{"compound": "barite-type SrBeF4", "method": "r2SCAN meta-GGA", "electronic permittivity by r2SCAN": 2.12}
{"compound": "K2PtH4", "space_group": "P42/mnm", "method": "r2SCAN meta-GGA", "electronic permittivity by r2SCAN": 2.82}
{"compound": "orthorhombic TlPb2Nb3O10", "space_group": "Pmc21", "method": "r2SCAN meta-GGA", "electronic permittivity by r2SCAN": 5.36}
{"compound": "monoclinic LaVO4", "space_group": "P21/c", "method": "r2SCAN meta-GGA", "electronic permittivity by r2SCAN": 4.23}
{"compound": "tetragonal CsB3O5", "space_group": "P41", "method": "r2SCAN meta-GGA", "electronic permittivity by r2SCAN": 2.26}
{"compound": "Li2HgCl4", "space_group": "I-42m", "method": "r2SCAN meta-GGA", "electronic permittivity by r2SCAN": 2.98}
{"compound": "alpha-Hg3S2Cl2", "space_group": "I213", "method": "r2SCAN meta-GGA", "electronic permittivity by r2SCAN": 4.94}
{"compound": "tetragonal BiAsO4", "space_group": "I41/amd", "method": "r2SCAN meta-GGA", "electronic permittivity by r2SCAN": 4.41}
{"compound": "monoclinic Li4AgCl5", "space_group": "C2/m", "method": "r2SCAN meta-GGA", "electronic permittivity by r2SCAN": 3.13}
{"compound": "monoclinic Tl4BS3Br", "space_group": "Cm", "method": "r2SCAN meta-GGA", "electronic permittivity by r2SCAN": 6.27}
{"compound": "Mg(SO3F)2·2H2O", "space_group": "P21/c", "method": "r2SCAN meta-GGA", "electronic permittivity by r2SCAN": 2.03}
{"compound": "hexagonal Li2BaGeO4", "space_group": "P63cm", "method": "r2SCAN meta-GGA", "electronic permittivity by r2SCAN": 3.06}
{"compound": "tetragonal LiInSnTe4", "space_group": "I-4", "method": "r2SCAN meta-GGA", "electronic permittivity by r2SCAN": 8.39}
{"compound": "rhombohedral Li5NCl2", "space_group": "R-3m", "method": "r2SCAN meta-GGA", "electronic permittivity by r2SCAN": 3.40}
{"compound": "Ba2AsCl", "space_group": "P63/mmc", "method": "r2SCAN meta-GGA", "electronic permittivity by r2SCAN": 5.24}
{"compound": "tetragonal Tl2I3Br", "space_group": "I4mm", "method": "r2SCAN meta-GGA", "electronic permittivity by r2SCAN": 6.16}
{"compound": "tetragonal CaC2", "space_group": "I4/mmm", "method": "r2SCAN meta-GGA", "electronic permittivity by r2SCAN": 3.77}
{"compound": "Sr2GaSbO6", "space_group": "R-3", "method": "r2SCAN meta-GGA", "electronic permittivity by r2SCAN": 3.97}
{"compound": "rhombohedral NaSbSe2", "space_group": "R-3m", "method": "r2SCAN meta-GGA", "electronic permittivity by r2SCAN": 10.63}
{"compound": "hexagonal K2GeF6", "space_group": "P63mc", "method": "r2SCAN meta-GGA", "electronic permittivity by r2SCAN": 1.97}
{"compound": "hexagonal CaCuP", "space_group": "P63/mmc", "method": "r2SCAN meta-GGA", "electronic permittivity by r2SCAN": 11.47}
{"compound": "BaTaNbO6", "space_group": "P-1", "method": "r2SCAN meta-GGA", "electronic permittivity by r2SCAN": 4.67}
{"compound": "orthorhombic AlP3O9", "space_group": "Pnma", "method": "r2SCAN meta-GGA", "electronic permittivity by r2SCAN": 2.09}
{"compound": "tetragonal BeSiAs2", "space_group": "P-4m2", "method": "r2SCAN meta-GGA", "electronic permittivity by r2SCAN": 9.82}